1. orthorhombic Nb2Ni4O9 [Pbcn, #60], (001) face, top layer a half-occupied layer of Ni, then O: r2SCAN+U surface relaxation Δz of the outer Ni atoms (relative to the slab center, outward positive) -0.46 angstrom
2. orthorhombic AlCoCr4B4 [Pmm2, #25]: DFT-r2SCAN theoretical density 6.19 g/cc, signed distance to the hull of all other phases (positive above) 50 meV/atom, E_coh per atom 5.10 eV atom⁻¹, DOS at EF 0.41 per eV per atom